Simulation summary

cubic Ta₂BaKO₆ (space group Fm-3m) by PET-OMat-S (machine-learned potential) → polycrystalline P-wave velocity 6.415 km/s, transverse acoustic velocity vT in polycrystalline form 3.632 km/s, ΘD (elastic) 503.9 K
cubic TiAg₃TlTe₄ (space group P-43m) by r2SCAN+rVV10 → energy above hull (E_hull) 85 meV atom⁻¹, energy of cohesion 3.28 eV/atom, theoretical density 6.07 g/cc, SOC-corrected formation energy -0.288 eV/atom
orthorhombic ZnSnN2 (space group Pna21), C on N's site by r2SCAN, against HSE06's band edges → depth of the donor charge transition level from the CBM 0.77 eV, acceptor ionization energy 1.04 eV, distance of the deepest charge transition level from the closer band edge 0.56 eV
rhombohedral CsBrF₂ (space group R-3m) by r2SCAN → number of 5p electrons per cesium atom in filled states 6.0, Cs 5p-band center vs. VBM (occupied states) -5.81 eV, number of 4p electrons per bromine atom in filled states 4.6, Br 4p-band center vs. VBM (occupied states) -1.35 eV, number of 2p electrons per fluorine atom in filled states 5.5, F 2p-band center vs. VBM (occupied states) -2.77 eV